Computed values

Rb4LiYO4 (space group I222, no. 23) | r2SCAN | unit cell volume (Z = 2): 403.6 Å³
zinc blende BP (space group F-43m, no. 216) | MS2 | unit cell volume (Z = 4): 92.43 Å³
K3BN2 (space group I4/mmm, no. 139) | r2SCAN+rVV10 | unit cell volume: 231.8 Å³ | number of formula units Z: 2 | volume per atom: 19.32 Å³
Ba3MnIr3O14 (space group Cm) | r2SCAN | unit cell volume (42 atoms): 564.5 Å³ | volume per atom: 13.44 Å³
In2AlNSb2 (space group I-4m2, no. 119) | PET-MAD-S 1.6 (machine-learned potential) | unit cell volume (12 atoms): 306.5 Å³ | volume per atom: 25.54 Å³
CuAuIn2S4 (space group I-4, no. 82) | r2SCAN | unit cell volume (Z = 2): 361.9 Å³ | volume per atom: 22.62 Å³
BaTi2HfO6 (space group P4/mmm, no. 123) | PBEsol | unit cell volume (Z = 1): 116.3 Å³
hcp K (space group P63/mmc) | r2SCAN | unit cell volume: 152.7 Å³ | number of atoms in the cell: 2
AgAlSiSe4 (space group I-4, no. 82) | r2SCAN | unit cell volume (Z = 2): 346.6 Å³
Ba3Cu3Zn8 (space group Immm, no. 71) | r2SCAN | unit cell volume: 612.9 Å³ | number of formula units Z: 2
Ba2BiPbO6 (space group C2/m, no. 12) | r2SCAN | unit cell volume (20 atoms): 324.7 Å³
NiCu7 (space group Fm-3m, no. 225) | PBEsol | unit cell volume: 358.2 Å³ | number of atoms in the cell: 32 | volume per atom: 11.19 Å³
MoPt7 (space group P-6m2, no. 187) | PBEsol | unit cell volume: 120.4 Å³ | number of atoms in the cell: 8
beta-Lu2Si2O7 | PBEsol | unit cell volume (Z = 2): 275.1 Å³ | volume per atom: 12.50 Å³
AuMg4 (space group I4/mmm, no. 139) | HSE06 (remark: doubtful: it relaxed to a cell whose proportions differ from the given one's by over 8%) | unit cell volume: 204.7 Å³ | number of atoms in the cell: 10
Mo3WS4Se4 (space group P1, no. 1) | r2SCAN+D3(BJ) | unit cell volume: 230.5 Å³ | number of formula units Z: 1
HfZr3Mo2N6 (space group P-3m1, no. 164) | MACE-MPA-0 (machine-learned potential) | unit cell volume: 140.9 Å³ | number of formula units Z: 1
MgAgP (space group P-62m) | PET-OMat-S (machine-learned potential) | unit cell volume (Z = 3): 159.6 Å³
D03 Fe3Ga (space group Fm-3m, no. 225) | LDA | unit cell volume (Z = 4): 175.1 Å³
SrPbS2 (space group R-3m, no. 166) | vdW-DF-cx | unit cell volume (hexagonal axes): 318.6 Å³ | number of atoms in the cell: 12
BaSrMgTeO6 (space group Cm) | PBEsol | unit cell volume (20 atoms): 257.5 Å³
Ti2WPd (space group P4/mmm, no. 123) | LAK | unit cell volume (Z = 1): 65.78 Å³ | volume per atom: 16.44 Å³
NaPaO3 (space group Pm-3m, no. 221) | r2SCAN+rVV10 | unit cell volume (Z = 1): 80.65 Å³ | volume per atom: 16.13 Å³
SrSiO3 (space group P212121, no. 19) | r2SCAN | unit cell volume: 284.2 Å³ | number of atoms in the cell: 20